| formula | space group | case | method | remark | result | experiment |
|---|---|---|---|---|---|---|
| Ca1 Zn5 | P6/mmm | (10-11) surface plane, a half layer of Zn termination above Zn and CaZn2 | DFT-r2SCAN | - | surface energy per unit area 1.16 J/m2 | - |
| Cl1 F2 Pb1 Rb1 | Cmcm | - | r2SCAN shifted to the HSE06 gap + spin-orbit coupling | - | long-wavelength limit of the optical refractive index n∞ 1.74; high-frequency relative permittivity 3.03; 589 nm refractive index 1.78; birefringence Δn at long wavelengths 0.028; birefringence at 589 nm 0.031; Vd 29 | - |
| La2NiMnO6 (lanthanum nickel manganite) | P-1 | - | r2SCAN+U | - | calculated electronic band gap 1.32 eV | La2NiMnO6 (phase not stated): band gap = 1.08 eV (direct) |
| Bi4Ti3O12 (bismuth titanate) | Pc | - | DFT-r2SCAN | - | E_above_hull 0.0 meV/atom; cohesive energy per atom 5.30 eV/atom; crystallographic density Dx 7.94 g cm⁻³; formation enthalpy with spin-orbit coupling -2.187 eV/atom | Bi4Ti3O12 (phase not stated): density = 7.85 g/cm³ (298 K, orthorhombic crystals) |
| Ir1 La3 Pd1 Rh1 Sn3 | P-6 | - | DFT-r2SCAN | - | plasma energy ħω_p 2.78 eV; Fermi-surface rms average of vF 3.61 ×10⁵ m/s; ρ·λ 24.8 ×10⁻¹⁶ Ω m²; lowest plasma frequency ωp 2.61 eV; largest principal value of ωp 3.11 eV; resistivity–mean free path product along the best axis 17.7 ×10⁻¹⁶ Ω m² | - |
| Al2 In1 N3 | Cmc21 | - | DFT-r2SCAN | - | calculated direct band gap 2.75 eV | - |
| Au1 F6 Ga1 Si1 | P3 | - | DFT-r2SCAN | - | ΔE vs. competing phases 70 meV/atom; DOS at the Fermi level 0.09 per eV per atom | - |
| N2 Si1 Sn1 Ti4 | P-6m2 | - | DFT-r2SCAN | metallic, and in good metals electrons carry most of the heat | ratio of bulk modulus to shear modulus 1.83; speed of sound (longitudinal) 7.18 km/s; vt 4.04 km/s; average sound velocity 4.49 km/s; Debye temp. 565 K; κph,min 1.5 W/m·K | - |
| Cs2TiCu2Po4 | C222 | - | r2SCAN+rVV10 | - | E_above_hull 0.0 meV/atom; cohesive energy per atom 3.35 eV/atom; crystallographic density Dx 6.92 g cm⁻³; formation enthalpy with spin-orbit coupling -0.542 eV/atom | - |
| Eu1 Ge1 K2 Se5 | P21/c | 151Eu Mössbauer effect | r2SCAN+rVV10 | - | Eu IS vs. EuF3 -12.1 mm/s; quadrupolar coupling constant at the Eu nucleus -9.31 mm/s; electric field gradient Vzz at Eu -7.41 ×10²¹ V/m²; η of the EFG at Eu 0.53 | - |
| aphthitalite (tripotassium sodium disulfate) | - | negative charge carriers (e⁻) | r2SCAN + spin-orbit coupling | - | Seebeck coefficient S at T = 600 K and doping concentration 1e+18 cm⁻³ -497 μV K⁻¹; Seebeck coefficient S at T = 600 K and doping concentration 1e+19 cm⁻³ -302 μV K⁻¹; Seebeck coefficient S at T = 600 K and doping concentration 1e+20 cm⁻³ -127 μV K⁻¹ | - |
| AuAsS | Cm | - | MS2 | doubtful: it includes the strain energy of another functional's geometry | formation energy from the elements 0.16 eV/atom | - |
| Cr1 Mn1 Ni4 Sn2 | R-3m | - | DFT-r2SCAN | - | DOS at EF 0.56 per eV per atom | - |
| LiCr(CO3)(SO4) | P21 | - | r2SCAN+U shifted to the HSE06 gap | - | long-wavelength limit of the optical refractive index n∞ 1.59; high-frequency relative permittivity 2.51; 589 nm refractive index 1.60; birefringence Δn at long wavelengths 0.130; birefringence at 589 nm 0.140; Vd 44 | - |
| Cs2TeI6 (cesium tellurium iodide) | Fm-3m | native I interstitial, assuming phase equilibrium with the bulk decomposition products | r2SCAN+rVV10 with HSE06 band edges | - | energy of formation for net charge +1 with the electron chemical potential at the VBM 0.59 eV; energy of formation for net charge 0 with the electron chemical potential at the VBM 1.76 eV; energy of formation for net charge -1 with the electron chemical potential at the VBM 3.45 eV | - |
| Ba2 Rb3 Te6 U1 | C2/m | - | r2SCAN+rVV10 shifted to the HSE06 gap | - | calculated E_onset − Eg 0.06 eV; E_onset (direct absorption, α = 10/μm) 1.77 eV; 589 nm absorption coefficient due to k-conserving transitions 11 per μm; photovoltaic efficiency limit of a 0.5 μm film from direct optical transitions 31.0 % | - |
| KBa5Ni6O18 | P-62m | double counting: following, bands: r2scan, kelvin: 600 | r2SCAN+DMFT at 600 K | - | DMFT magnetic-ion character of the band-edge states (lesser of the two edge values, 0 if there is no gap or a broad band defines it) 0.00 % | - |
| IrC4N2H4Br2 | Cmmm | - | SCAN+rVV10 | - | formation energy from the elements -0.11 eV/atom | - |
| Zr8Co2Pt | C2/m | - | DFT-r2SCAN | - | color coordinate L* 79; CIELAB red-green coordinate a* 1; yellowness (b*) 1; CIE 1976 a,b chroma 1 | - |
| Cd2 H8 K3 Rb1 | P-3m1 | - | DFT-r2SCAN | - | average Bader volume of Rb 30.4 Å³; average Bader volume of K 24.1 Å³; average Bader volume of Cd 27.1 Å³; average Bader volume of H 15.1 Å³ | - |
| C9H13NO3 | P21 | - | r2SCAN+rVV10 shifted to the HSE06 gap | - | refractive index along the b axis at 589 nm 1.63; na(589 nm) 1.72; n(589 nm, E ⊥ ab) 1.87 | - |
| Ti1 Zn3 Zr2 | P4/mmm | - | DFT-r2SCAN | metallic, and in good metals electrons carry most of the heat | ratio of bulk modulus to shear modulus 2.15; speed of sound (longitudinal) 5.28 km/s; vt 2.83 km/s; average sound velocity 3.16 km/s; Debye temp. 364 K; κph,min 0.91 W/m·K | - |
| Cr2 Rh3 Ru3 Zn4 | Pmmm | 1:1 superlattice | PBEsol+DMFT | - | largest lasting magnetic moment of any d shell in the paramagnetic regime 0.923 Bohr magnetons; highest instantaneous on-site magnetic moment of the d electrons 2.240 Bohr magnetons; quasiparticle mass enhancement 1.538 | - |
| WMoN2 | P-6m2 | - | DFT-PBEsol | - | density of states within about 0.2 eV of the Fermi energy 0.514 states/eV per atom; ⟨vF⟩ 6.379 10⁵ m/s; G_Hill 174.4 GPa; polycrystalline Young's modulus (Hill) 454.6 GPa; second-order elastic constant C11 661.5 GPa; second-order elastic constant C12 202.1 GPa | - |